Simulation summary

Within r²SCANh, cubic K<sub>6</sub>Mo<sub>2</sub>O<sub>9</sub> (Fm-3m, cubic) is found to have a volume of the unit cell (Z = 4) of 1391 Å³.
Within LDA, tetragonal ZnTi (P4/nmm, tetragonal) is found to have a unit-cell volume (4 atoms) of 57.81 Å³.